DFT results

lanthanum scandium indium nitride (LaSc4InN6) [C2/m]
functional: PET-OMAD-S (machine-learned potential)
unit cell volume: 301.2 Å³
number of atoms in the cell: 24
volume per atom: 12.55 Å³

Mg4BiSbN [Cmcm]
functional: DFT-r2SCAN
volume of the conventional unit cell (28 atoms): 555.2 Å³
volume per atom: 19.83 Å³

Cd2SnSiP4 [I-4]
functional: DFT-HSE06
cell volume: 372.8 Å³
number of atoms in the cell: 16
volume per atom: 23.30 Å³

barium yttrium niobium oxide (Ba2YNbO6) [P4/mmm]
functional: MACE-MPA-0+D3(BJ) (machine-learned potential)
unit cell volume (10 atoms): 154.5 Å³